formula	space group	method	remark	total magnetization per formula unit [μB]
monoclinic lithium zinc orthogermanate	Pc, #7	r²SCAN	-	0.00
hexagonal Tb₁₀Si₃Sb₃	P-62m, #189	r²SCAN+rVV10	4f moments left out	0.00